Pt$_{2}$PdCa$_{3}$ (Cmmm, #65) by DFT-r2SCAN -> C44 34.9 GPa, C55 34.7 GPa, C66 15.7 GPa
AuSe$_{2}$ (P2$_{1}$/m, #11) by DFT-r2SCAN -> C11 26.7 GPa, C12 20.3 GPa, C13 15.6 GPa, C22 46.1 GPa, C23 16.9 GPa, C33 135 GPa
MoWS$_{4}$ (Cmm2, #35) by r2SCAN+rVV10 (remark: elastically unstable) -> C44 -7.9 GPa, C55 90.9 GPa, C66 24.5 GPa
Ag3CuRh2O6 (C2/m) by DFT-r2SCAN -> C11 219 GPa, C12 94.0 GPa, C13 118 GPa, C22 220 GPa, C23 118 GPa, C33 357 GPa